Simulation summary

[HSE06 + SOC] O2Rb2Sn in #19, negative charge carriers (e⁻): thermoelectric power (TEP) at 300 K with doping of 1e+18 per cubic centimetre = -574 μV K⁻¹, thermoelectric power (TEP) at 300 K with doping of 1e+19 per cubic centimetre = -378 μV K⁻¹, thermoelectric power (TEP) at 300 K with doping of 1e+20 per cubic centimetre = -201 μV K⁻¹, thermoelectric power (TEP) at 300 K with doping of 1e+21 per cubic centimetre = -76 μV K⁻¹
[HSE06 hybrid DFT] cubic perovskite AgF3Mg: theoretical band gap Eg = 4.24 eV
[r2SCAN meta-GGA] InLa12Pd5 in #71: theoretical band gap Eg = 0.00 eV
[r2SCAN meta-GGA] CdCu2SSe3Si in #8, temperature: 300 K: median mean free path of heat-carrying phonons = 140 nm, median vg of heat-carrying phonons = 2.2 km s⁻¹, median τ of heat-carrying phonons = 51 ps
[r2SCAN meta-GGA] FeMn4V3 in #123: V 3d contribution to N(EF) in states per eV per V atom = 0.53, Mn 3d contribution to N(EF) in states per eV per Mn atom = 0.41, Fe 3d contribution to N(EF) in states per eV per Fe atom = 1.11
[r2SCAN meta-GGA] Ba2Ir3PtSn4 in #115: density of states at the Fermi level = 0.78 per eV per atom
[DFT (PBEsol)] MoRuSi2Sm(001) slab in #119: WF = 2.82 eV
[r2SCAN+rVV10] cubic InP(110)/cubic Lu2O3(110): work of separation = 0.744 J/m², closest atomic contact across the interface = 2.20 Å, interface dipole Δ = 1.48 eV
[DFT (PBEsol)] U2Ni2In in P4/mbm, +2.4% biaxial strain in the (001) plane: volume per atom = 18.3 Å^3/atom
[r2SCAN+rVV10] K2SnTe2(010) slab in #36: surface χ (semilocal DFT) = 2.58 eV, surface ionization energy (IE) calculated with a semilocal XC functional = 3.98 eV
[r2SCAN meta-GGA] Gd2Mo3O12 in P-421m, neutral O vacancy, site 8f at 0.0 0.23 0.7, O-rich: unrelaxed E_form = 5.52 eV, net magnetic moment change Δμ = 0.0 μB
[r2SCAN meta-GGA] Cu2TiTe3 in C2/m: volumetric mass density = 6.51 g/cm³, formation energy ΔEcp relative to the most competing phases = -20 meV per atom, cohesive energy = 3.70 eV per atom, density of states at the Fermi level = 0.03 per eV per atom
[r2SCAN meta-GGA] HgTe (mercury(II) telluride) in #216 (remark: doubtful: two programs disagree under PBEsol): lattice thermal conductivity at 300 K, averaged over x, y and z = 1.252 W m⁻¹ K⁻¹, Tr(κL)/3 at 300 K with zero isotopic mass variance = 1.254 W m⁻¹ K⁻¹; vs experiment: thermal conductivity = 2 W/(m K) (sphalerite, 300 K)
[r2SCAN meta-GGA] Hf6AuGa in Pm-3: 400–700 nm absorption cross section per volume of a sphere in water in the small-particle limit = 16 μm²/μm³, 700–1350 nm absorption cross section per volume of a sphere in water in the small-particle limit = 3.5 μm²/μm³
[optB88-vdW] CdN2Si in #122, (001) plane strained biaxially by -1.2%: theoretical min. direct gap = 2.421 eV
[r2SCAN meta-GGA] orthorhombic calcium zirconium trioxide, Ca 2p XPS peak, reference: calcium, in space group 225: electron binding energy with the valence band edge Ev taken as zero = 343.80 eV, XPS chemical shift = -2.40 eV, initial-state core-level shift = -4.86 eV, core-level shift due to final-state effects = 2.46 eV